| Formula | Symmetry | Functional | Spin splitting at the valence edge in r2SCAN [meV] | Linear coefficient of the valence edge's spin splitting in r2SCAN [eV Å] | Share of Rashba's pattern in the valence edge's spins in r2SCAN [%] | Share of the valence edge's spins on one axis in r2SCAN [%] | Overall share of the valence edge's spins on one axis in r2SCAN [%] |
|---|---|---|---|---|---|---|---|
| rhombohedral Ag3BiSe3 | R3c | r2SCAN with spin-orbit coupling | 5 | 0.24 | 100 | 50 | 50 |